Computed values

monoclinic CsLiMgO₂ (C2/m) was studied in MACE-MPA-0 (machine-learned potential), where its conventional cell volume (20 atoms) equals 322.1 Å³ and its volume per atom equals 16.11 Å³.
Within r²SCAN, orthorhombic CdSbAs (I2₁2₁2₁) is found to have a conventional cell volume of 340.7 Å³ and a number of atoms in the cell of 12.
Within BEEF-vdW, HoFe3Cu2 (P6/mmm) is found to have a conventional cell volume of 90.70 Å³, a number of formula units Z of 1 and a volume per atom of 15.12 Å³.
trigonal Co₂NiSi₆ (P-3m1) was studied in GGA-PBE, where its conventional cell volume equals 116.4 Å³ and its number of atoms in the cell equals 9.
SiP (R-3m) was studied in HSE06+D3(BJ), where its conventional cell volume (hexagonal axes, 12 atoms) equals 229.3 Å³ and its volume per atom equals 19.11 Å³.
Y2SCl4 (C2/c) was studied in r²SCAN, where its conventional cell volume (28 atoms) equals 653.8 Å³ and its volume per atom equals 23.35 Å³.
monoclinic Be₃ZnO₃Se (Pm) was studied in GGA-PBEsol, where its conventional cell volume equals 86.81 Å³ and its number of atoms in the cell equals 8.
Within GGA-PBEsol, orthorhombic Sc₂AgMg (Cmcm) is found to have a conventional cell volume of 330.3 Å³ and a number of atoms in the cell of 16.
TiBiMn2O6 (R3) was studied in GGA-PBE, where its conventional cell volume (hexagonal axes, Z = 3) equals 360.8 Å³ and its volume per atom equals 12.03 Å³.
triclinic In₆PAs₂Sb₃ (P1) was studied in r²SCAN, where its conventional cell volume (12 atoms) equals 375.4 Å³.
Within MS-B86bl, tetragonal Ru₂CuAl (P4mm) is found to have a conventional cell volume (4 atoms) of 52.08 Å³.
orthorhombic Ta₅Zr (Cmmm) was studied in GGA-PBEsol, where its conventional cell volume (Z = 2) equals 219.5 Å³ and its volume per atom equals 18.29 Å³.
Within PET-OMAD-S (machine-learned potential), hexagonal CsBr (P6₃/mmc) is found to have a conventional cell volume (4 atoms) of 185.0 Å³.
Within r²SCAN, rhombohedral KSb(PO₄)₂ (R-3) is found to have a conventional cell volume (hexagonal axes) of 503.6 Å³, a number of formula units Z of 3 and a volume per atom of 13.99 Å³.
tetragonal YSc₂InP (P4/mmm) was studied in HSE, where its conventional cell volume (Z = 1) equals 124.9 Å³.
monoclinic RbTlPSe₄ (P2₁/m) was studied in r2SCAN+rVV10, where its conventional cell volume equals 417.5 Å³ and its number of formula units Z equals 2.